Task: estimate the r2SCAN result for ZrCoH3 (space group Cmcm, no. 63).
Answer: conventional cell volume (Z = 4) 159.8 Å³ and volume per atom 7.990 Å³

Q: What does SevenNet-0+D3(BJ) (machine-learned potential) give for TiSi2O6 (space group C222, no. 21)?
A: The conventional cell volume is 284.7 Å³ and the number of formula units Z is 2.

Q: What does PET-OMat-S (machine-learned potential) give for Y2IrCo (space group P4/mmm, no. 123)?
A: The conventional cell volume is 78.52 Å³ and the number of formula units Z is 1.

Q: What does PBEsol give for fcc Co?
A: The conventional cell volume (4 atoms) is 41.65 Å³ and the volume per atom is 10.41 Å³.

Q: What does LDA give for K2RbBiCl6 (space group Fm-3m, no. 225)?
A: The conventional cell volume (Z = 4) is 1401 Å³ and the volume per atom is 35.02 Å³.

Task: estimate the LDA result for LaPt2Al3 (space group C2/m).
Answer: conventional cell volume 654.1 Å³, number of formula units Z 6 and volume per atom 18.17 Å³

Q: What does r2SCAN give for ScGa2 (space group P6/mmm, no. 191)?
A: The conventional cell volume (Z = 1) is 52.51 Å³ and the volume per atom is 17.50 Å³.

Q: What does r2SCAN-L give for PdSn2 (space group Fm-3m, no. 225)?
A: The conventional cell volume is 279.5 Å³ and the number of atoms in the cell is 12.

Task: estimate the r2SCAN result for Li4Nb4SO7 (space group Cm, no. 8).
Answer: conventional cell volume (32 atoms) 332.2 Å³

Q: What does r2SCAN give for rhombohedral LaGaO3 (space group R-3c)?
A: The conventional cell volume (hexagonal axes) is 354.9 Å³, the number of atoms in the cell is 30 and the volume per atom is 11.83 Å³.

Task: estimate the PET-OMAD-S (machine-learned potential) result for Li3As (space group P63/mmc, no. 194).
Answer: conventional cell volume (Z = 2) 125.9 Å³

Q: What does r2SCAN give for WP8O12 (space group R-3m)?
A: The conventional cell volume (hexagonal axes, 63 atoms) is 900.3 Å³.

Q: What does PBEsol give for LaScO3 (space group P3m1, no. 156)?
A: The conventional cell volume is 67.86 Å³, the number of atoms in the cell is 5 and the volume per atom is 13.57 Å³.

Q: What does r2SCAN give for Y2HgOsO8 (space group Cmmm, no. 65)?
A: The conventional cell volume is 334.8 Å³, the number of atoms in the cell is 24 and the volume per atom is 13.95 Å³.

Task: estimate the r2SCAN+rVV10 result for LiZnPO4·H2O (space group Pna21).
Answer: conventional cell volume 414.8 Å³, number of formula units Z 4 and volume per atom 10.37 Å³

Task: estimate the r2SCAN result for BaCu3NbO5 (space group P-1, no. 2).
Answer: conventional cell volume (20 atoms) 311.6 Å³